Calculated properties

According to r²SCAN, Sc3GeN in Cmcm has a phonon energy below which half of the resistivity at 77 K lies of 13 meV.

At the r²SCAN level, Pb2HoAl3O8 in Pn-3m (remark: 4f levels left out) shows an energy above hull of 43 meV/atom, a density of 6.25 g/cm³ and a formation energy with spin-orbit coupling of -2.785 eV/atom.